Simulation summary

In5RhY3 (space group P-62m, #189) by DFT (r2SCAN) -> resistivity at 300 K 27.0 μΩ cm
Cs2CdO2 (space group I4/mmm) by DFT-LDA -> volume 25.4 Å³/atom
Pt3Bi2Se2 (space group I213) by r2SCAN with spin–orbit coupling (remark: The undoped crystal's own electrons and holes change the coefficient by 10 μV/K or more up to 10²¹ per cm³ at 300 K, up to 10²¹ at 600 K and up to 10²¹ at 900 K, and the second set's often at heavier doping and lower temperature too. Those values, of which some even have their sign reversed, hang on the overlap, and on giving electrons and holes the same relaxation time. r2SCAN can close a real gap. HSE06 gives these bands no gap) -> undoped Seebeck coefficient (300 K) -7 μV/K, undoped Seebeck coefficient (600 K) -11 μV/K, undoped Seebeck coefficient (900 K) -13 μV/K
Ag2F8PdSn (space group P-1, #2) by DFT (r2SCAN) -> distance to the next valence band 0.30 eV